Computed values

r2SCAN with HSE06 band edges run on β-K2CO3, N-on-O substitution (NO), 8f lattice site located at 0.17, 0.4, 0.69 finished: full width at half maximum of the emission band at 300 K for hole capture at charge -1 = 0.82 eV
r2SCAN run on trigonal PtCoF6 (P-31c), neutral native Co interstitial (Co_i), supercell size: 48 atoms finished: maximum displacement of a host atom from its unrelaxed position = 0.170 Å
r2SCAN+rVV10 run on P-62m Pd2Si(10-10) on P43212 Y2Ge2O7(100) finished: shortest film–substrate distance = 1.61 Å, interface dipole potential = -0.75 eV
r2SCAN shifted to the HSE06 gap run on orthorhombic GaInF4 (Cmcm) finished: refractive index along the a axis at 589 nm = 1.92, refractive index nb at 589 nm = 1.75, RI at 589 nm (along c) = 1.78